Computed values

formula & symmetry & functional & result \\
\hline
trigonal HfSi$_3$C$_4$ & P3m1 & PBE & volume of the unit cell 95.21 Å³; number of atoms in the cell 8 \\
hexagonal AgZn$_3$ & P$\bar{6}$m2 & r2SCAN & conventional cell volume (4 atoms) 59.96 Å³; volume per atom 14.99 Å³ \\
monoclinic Sc$_2$Ti$_2$Ni$_8$Al$_3$Ga & Cm & r2SCAN & volume of the unit cell 438.4 Å³; number of formula units Z 2 \\
orthorhombic TlInSeTe & Ima2 & PBEsol & cell volume V (Z = 4) 467.3 Å³ \\
orthorhombic chromium arsenide & - & r2SCAN0 & unit cell volume (8 atoms) 137.0 Å³ \\
tetragonal LaFeCN & P4/nmm & r2SCAN & unit cell volume 101.5 Å³; number of atoms in the cell 8 \\
half-Heusler TaFeSb & F-43m & TPSS & conventional cell volume 206.8 Å³; number of atoms in the cell 12; volume per atom 17.23 Å³ \\
triclinic Ag$_2$Zn$_2$Mo$_3$O$_{12}$ & P1 & r2SCAN+U & unit cell volume (Z = 2) 541.9 Å³ \\